Within r2SCAN shifted to the HSE06 gap, ZnSnTeO6 [P-31c] is found to have a refractive index perpendicular to the c axis at 589 nm of 2.07 and a refractive index nc at 589 nm of 2.04.